Calculated properties

Sb2S3 (P21/m); DFT (PBEsol); Debye temperature (elastic) 213.7 K; vs observed: Sb2S3 (orthorhombic, Pnma): Debye temperature 310 K
MgZn5S4Se2 (P3m1); optPBE-vdW; Debye temperature (elastic) 308.2 K
Cu₃AuSb₈ (copper gold antimonide) (C2/m); SevenNet-0 (machine-learned potential) (remark: doubtful: it relaxed to a cell whose proportions differ from the given one's by over 8%); Debye temperature (elastic) 142.9 K
BaPbTe2 (P4/mmm); vdW-DF-C09; Debye temperature (elastic) 153.2 K